compound	space group	theory	remark	magnetic moment [μB per formula unit]
monoclinic SrB₂S₄	P2₁/c	r²SCAN	-	0.00
NiIBr	Pnma	r2SCAN+rVV10	-	0.00
orthorhombic Ac₂O₂Se	Amm2	PBE	-	0.00
tetragonal USbSe	P4/nmm	HSE06	-	2.89
orthorhombic yttrium nickel carbide (YNiC₂)	Amm2	PBEsol	-	0.00
trigonal CsBiMgTeO₆	P312	r2SCAN+rVV10	-	0.00
tetragonal intermetallic Gd₄Co₃Ga₁₆	P4/mmm	r²SCAN	-	0.00
rhombohedral nickel platinum oxide (NiPtO₃)	R-3	LAK	-	0.00
tetragonal palladium gallium thorium oxide (Pd₄GaTh₂O₃)	I4/mmm	r²SCAN	-	0.00
Rh3Te2	Cmcm	r²SCAN	-	0.00
Cs2AgIn3F12	R-3m	r2SCAN+rVV10	-	0.00
NiO	P63/mmc	PBE	other calculations of this phase find no net moment	1.66
orthorhombic intermetallic WPt	Pmma	OFR2	-	0.00
hexagonal rubidium niobium sulfide (RbNbS₃)	P6₃mc	r2SCAN+rVV10	-	0.00
hexagonal intermetallic EuFe₅	P6/mmm	v2-sregTM	another spin order may be lower	16.05
antiperovskite Co₃InN	-	rMS-RPBEl	-	3.22
La3CuAs2Te2	Fdd2	r²SCAN	-	0.00
hexagonal thorium cobalt boride (ThCo₄B)	P6/mmm	r²SCAN	the magnetic order is undecided	3.41
Ca2BrCl3	P21	r2SCAN+rVV10	-	0.00
tetragonal Zn₂GeTe₄	I-42m	r²SCAN	-	0.00
MnFeCo3Ni3	C2/m	r²SCAN	another spin order may be lower	13.89
NiI3	P321	HSE06	doubtful	0.24
Cu3Au-type La₃In	-	r2SCAN+rVV10	the magnetic order is undecided	0.67
orthorhombic intermetallic YMg₂Co₂	Cmcm	r²SCAN	-	0.00